First-principles data

Ga0.4375Al0.5625As/Ga0.625In0.375P heterojunction, coherently strained to (001)-oriented AlAs | HSE06+SOC | electron barrier from the first layer into the second -0.137 eV | hole barrier from the first layer into the second 0.108 eV | calculated first layer's gap 1.948 eV | calculated second layer's gap 1.918 eV
tetragonal Al1 Ca2 P2 Rh5 (P4/mbm) | DFT-r2SCAN | mean interband ε2 from 800 to 2500 nm 28
CuVO3 (Cm) | DFT-r2SCAN | bulk over shear modulus 1.52 | longitudinal sound speed 3.07 km/s | transverse sound speed 1.82 km/s | mean sound speed 2.02 km/s | Debye temperature 246 K | minimum lattice thermal conductivity 0.63 W/(m K)
In4GeSe4 (Pa-3) | DFT-r2SCAN | bulk modulus 30 GPa
triclinic C12H12BiBr3N2 (P-1) | r2SCAN+rVV10 | shear modulus 7.1 GPa | Young's modulus 18.3 GPa | Poisson ratio 0.30 | density 2.75 g/cm³ | hydrostatic bulk modulus 10.5 GPa | universal anisotropy index 12
monoclinic Ca1 Hf2 O7 Zr1 (C2), +2% (001) biaxial strain, out-of-plane dimension fixed | PET-MAD-S 1.6 (machine-learned potential) | lowest optical phonon at the zone centre (negative if imaginary) 59.44 cm⁻¹
trigonal P6 Se18 Y4 (P321) | DFT-HSE06 | volume 32.6 Å³/atom
chalcopyrite ZnSnN2, Zn_Sn defect, assuming phase equilibrium with the bulk decomposition products | r2SCAN with HSE06 band edges | formation energy with Fermi level in mid gap 3.42 eV